Calculations on Lu₃HfPt₄Sn₄ in #121 with r2SCAN, from the elastic constants yield a polycrystalline P-wave velocity VP of 3.88 km/s, a polycrystalline shear wave velocity vs of 1.95 km/s and a ΘD (elastic) of 230 K.